{"formula": "CaWO₄", "sg": "P2₁/c, #14", "xc": "r2SCAN", "calculated least direct gap [eV]": 1.70, "calculated band gap with spin-orbit coupling [eV]": 1.69}
{"formula": "MoTeS", "sg": "P-3m1, #164", "xc": "HSE06", "calculated band gap [eV]": 0.6}